formula  symmetry  case  functional  remark  result
HgCd2Se3  Cc  -  HSE06 + SOC  -  undoped carriers of each sign (600 K) 4.2e+15 per cm³; undoped carriers of each sign (900 K) 1.2e+17 per cm³
Na₂Sb₂Se₃S  Pm, no. 6  -  r2SCAN  -  mean electron effective mass 0.21 electron masses
MgPb₄S₅  R-3m, no. 166  under 0.5 GPa  PET-MAD-S 1.6 (machine-learned potential)  -  lowest optical phonon at the zone centre (negative if imaginary) 33.00 cm⁻¹
PbHgNa₂  F-43m, no. 216  hole carriers  r2SCAN + SOC  The undoped crystal's own electrons and holes change the coefficient by 10 μV/K or more up to 10²⁰ per cm³ at 300 K, up to 10²¹ at 600 K and up to 10²¹ at 900 K, and the second set's often at heavier doping and lower temperature too. Those values, of which some even have their sign reversed, hang on the overlap, and on giving electrons and holes the same relaxation time. r2SCAN can close a real gap. HSE06 gives these bands no gap  Seebeck coefficient at 600 K (doping 1e+18 per cm³) -32 μV/K; Seebeck coefficient at 600 K (doping 1e+19 per cm³) -32 μV/K; Seebeck coefficient at 600 K (doping 1e+20 per cm³) -30 μV/K; Seebeck coefficient at 600 K (doping 1e+21 per cm³) 19 μV/K
GaMnO₃(100)  P-1, no. 2  slab: large  the study of adsorption in HSE06 (starting from r2SCAN's structures)  -  adsorption energy of OH by HSE06 1.52 eV
TlYZnS3  Cmcm  -  HSE06  -  calculated least direct gap 3.28 eV; calculated band gap with spin-orbit coupling 2.93 eV; calculated least direct gap with spin-orbit coupling 3.18 eV
SnBe₂GeP₄  I-4, no. 82  -  r2SCAN  signs depend on the cell's orientation  piezoelectric stress coefficient (e14) -0.09 C/m²; piezoelectric stress coefficient (e15) -0.01 C/m²; piezoelectric stress coefficient (e31) -0.02 C/m²; piezoelectric stress coefficient (e36) -0.08 C/m²
IrRu₅W₂  Amm2, no. 38  -  r2SCAN  metallic, and in good metals electrons carry most of the heat  electronic thermal conductivity by Wiedemann Franz at 300 K 36 W/(m K); bulk over shear modulus 1.76; longitudinal sound speed 6.20 km/s; transverse sound speed 3.53 km/s; mean sound speed 3.92 km/s; Debye temperature 483 K; minimum lattice thermal conductivity 1.3 W/(m K)
NH4BPO4F  P213  holes  r2SCAN + SOC  The holes are so heavy that they may hop rather than move in bands, which the calculation assumes  Seebeck coefficient at 900 K (doping 1e+18 per cm³) 866 μV/K; Seebeck coefficient at 900 K (doping 1e+19 per cm³) 667 μV/K; Seebeck coefficient at 900 K (doping 1e+20 per cm³) 469 μV/K; Seebeck coefficient at 900 K (doping 1e+21 per cm³) 269 μV/K
B2 EuTe  -  -  r2SCAN+rVV10  -  magnetisation 1.31 T; spin polarisation at Fermi level 100 %
Nb2W  I4/mmm  (001) surface, 14.6 Å film  r2SCAN  -  mean distance to the nearest neighbour 2.759 Å; distance between the film's outermost nuclei 12.87 Å; shortest distance between two atoms 2.717 Å
PdAg₂Cs₃F₉  P-3m1, no. 164  -  r2SCAN shifted to the HSE06 gap  -  calculated onset above band gap 0.02 eV; onset of direct absorption at 10 per μm 0.97 eV; direct absorption at 589 nm 36 per μm; efficiency of an ideal solar cell 0.5 μm thick by direct absorption 19.2 %